{"formula": "MnGa2O4", "sg": "R-3", "case": "(11-20) surface", "xc": "the study of adsorption in HSE06 (starting from r2SCAN's structures)", "adsorption energy of CO by HSE06 [eV]": -0.22}